Compound	Space group	Theory	Result
Y3Zn4Ga4	Immm	DFT-r2SCAN	unscreened Drude plasma frequency ħω_p 4.19 eV; smallest principal value of unscreened ħω_p 2.85 eV; lowest plasmon excitation energy 13.92 eV; plasmonic figure of merit −ε′/ε″ at 633 nm 0.12; solar-weighted absorptance of an optically thick sample 44 %; T_lum (film thickness 10 nm) 38 %
Sr2Pt	Fm-3m	DFT-r2SCAN	unscreened Drude plasma frequency ħω_p 1.60 eV; lowest plasmon excitation energy 2.84 eV; transparency bandwidth above the plasmon resonance 0.00 eV; plasmonic figure of merit −ε′/ε″ at 633 nm 0.79; solar-weighted absorptance of an optically thick sample 43 %; T_lum (film thickness 10 nm) 46 %
Sr2Au4Ge3Bi	P-4m2	DFT-r2SCAN	unscreened Drude plasma frequency ħω_p 4.33 eV; smallest principal value of unscreened ħω_p 4.01 eV; lowest plasmon excitation energy 12.18 eV; plasmonic figure of merit −ε′/ε″ at 633 nm 0.12; solar-weighted absorptance of an optically thick sample 39 %; T_lum (film thickness 10 nm) 32 %
Mg5Ga4Al	P4/mmm	DFT-r2SCAN	unscreened Drude plasma frequency ħω_p 9.09 eV; smallest principal value of unscreened ħω_p 7.98 eV; lowest plasmon excitation energy 13.26 eV; plasmonic figure of merit −ε′/ε″ at 633 nm 0.59; solar-weighted absorptance of an optically thick sample 18 %; T_lum (film thickness 10 nm) 13 %